DFT results

Formula & Symmetry & Functional & Remark & Result \\
\hline
orthorhombic PbZn$_3$SSe$_3$ & Pmm2, orthorhombic & OFR2 & - & cell volume V (Z = 1) 196.8 Å³ \\
cubic MoCr$_4$In & F$\bar{4}$3m, cubic & HSEsol & - & volume of the unit cell (Z = 4) 308.5 Å³; volume per atom 12.85 Å³ \\
monoclinic Tl$_3$Cu$_3$Ta$_2$S$_8$ & C2, monoclinic & r²SCAN & - & volume of the conventional unit cell 804.2 Å³; number of formula units Z 2 \\
hexagonal VSn & P6/mmm, hexagonal & SevenNet-l3i5 (machine-learned potential) & - & cell volume V 119.4 Å³; number of formula units Z 3 \\
W5RuN6 & P-6m2 & r²SCAN & - & unit cell volume (Z = 1) 122.8 Å³ \\
monoclinic Er$_4$Al$_2$O$_9$ & - & r²SCAN & - & cell volume (60 atoms) 788.4 Å³ \\
rhombohedral Ra$_2$CuO$_2$Cl & R$\bar{3}$m, rhombohedral & r2SCAN+rVV10 & - & unit-cell volume (hexagonal axes, 18 atoms) 480.2 Å³ \\
orthorhombic MgCu$_2$SiTeS$_3$ & Pmn2$_1$, orthorhombic & MACE-MPA-0 (machine-learned potential) & - & conventional cell volume 339.5 Å³; number of atoms in the cell 16; volume per atom 21.22 Å³ \\
Cu₂CoSiS₄ & I4̄2m & r²SCAN & not the ground state & unit cell volume (16 atoms) 281.2 Å³; volume per atom 17.58 Å³ \\
trigonal HfTiSe$_2$Te$_2$ & P3m1, trigonal & HSE06+D3(BJ) & - & conventional cell volume 145.0 Å³; number of atoms in the cell 6 \\
triclinic CaGe$_2$O$_5$ & - & PET-OMat-S (machine-learned potential) & - & unit cell volume 189.6 Å³; number of atoms in the cell 16 \\
PtSeTe & P3m1 & rev-vdW-DF2 & - & cell volume V 68.03 Å³; number of formula units Z 1 \\